DFT results

Y$_2$FeCo (space group Amm2)
functional: r²SCAN
hull distance: 119 meV/atom
cohesive energy of the solid: 4.40 eV/atom
electronic DOS g(E$_F$): 0.79 per eV per atom
bare Sommerfeld coefficient: 7.44 mJ/(mol K²)
D$_{calc}$: 5.69 g cm⁻³

MnHf$_5$N$_6$ (space group C2/m)
functional: r²SCAN
hull distance: 30 meV/atom
cohesive energy of the solid: 7.02 eV/atom
electronic DOS g(E$_F$): 0.26 per eV per atom
bare Sommerfeld coefficient: 7.4 mJ/(mol K²)
D$_{calc}$: 12.43 g cm⁻³
ΔE$_f$ with SOC: -1.704 eV/atom